Computed values

[r2SCAN] ZnAg3Mg2 (space group Cmmm, No. 65): cell volume V (12 atoms) = 205.6 Å³, volume per atom = 17.13 Å³
[SOGGA] MgNi2Ga (space group Fm-3m): cell volume = 197.9 Å³, number of atoms in the cell = 16, volume per atom = 12.37 Å³